At the HSE06 hybrid DFT level, RbSrCl3 (Pnma, No. 62) shows a volume of the conventional unit cell (20 atoms) of 681.5 Å³. At the PET-MAD-S 1.6 (machine-learned potential) level, SrCdCu2As2 (P-3m1, No. 164) shows a conventional cell volume of 118.4 Å³, a number of formula units Z of 1 and a volume per atom of 19.74 Å³. At the r2SCAN meta-GGA level, RuCu3Si3 (P21/m, No. 11) shows a cell volume of 893.2 Å³ and a number of atoms in the cell of 70. According to DFT-LDA, C2HgN2Se2 (P21/c, No. 14) has a cell volume of 274.2 Å³ and a number of atoms in the cell of 14. According to r2SCAN meta-GGA, barium nitride (R-3c, No. 167) has a volume of the conventional unit cell (hexagonal axes, Z = 6) of 794.4 Å³. At the r2SCAN meta-GGA level, Hf3WC4 (Cmmm, No. 65) shows a unit cell volume (16 atoms) of 189.0 Å³. At the r2SCAN meta-GGA level, Ga2IrO6 (P42/mnm, No. 136) shows a unit cell volume (Z = 2) of 184.0 Å³. According to r2SCAN meta-GGA, Hf2FeCu (Fm-3m) has a cell volume (Z = 4) of 260.0 Å³. According to r2SCAN meta-GGA, CaMgC3 (Pmn21) has a unit-cell volume (Z = 2) of 145.9 Å³. According to DFT (PBEsol), CsInF3 (Fm-3m, No. 225) has a conventional cell volume of 814.3 Å³ and a number of atoms in the cell of 40. At the r2SCAN meta-GGA level, MnRu3Si4 (R3, No. 146) shows a conventional cell volume (hexagonal axes, Z = 3) of 309.6 Å³ and a volume per atom of 12.90 Å³. According to r2SCAN+rVV10, Fe2SeS2 (P-1, No. 2) has a volume of the conventional unit cell of 1355 Å³ and a number of formula units Z of 16. At the HSE06 hybrid DFT level, ZrMn2 (I4/mmm, No. 139) shows a unit cell volume (Z = 2) of 83.99 Å³ and a volume per atom of 14.00 Å³. At the DFT (PBEsol) level, Ba4Sn3GeO12 (P1) shows a unit cell volume of 358.6 Å³ and a number of atoms in the cell of 20. According to r2SCAN meta-GGA, MnAl2 (C2/c, No. 15) has a volume of the conventional unit cell of 169.4 Å³, a number of formula units Z of 4 and a volume per atom of 14.12 Å³. At the DFT-LDA level, Ti3NbCu2 (P4/mmm, No. 123) shows a unit cell volume of 86.51 Å³ and a number of formula units Z of 1.